{"compound": "intermetallic ScNiCu2", "space_group": "I4/mmm, No. 139", "method": "DFT (r2SCAN)", "incompressibility [GPa]": 134}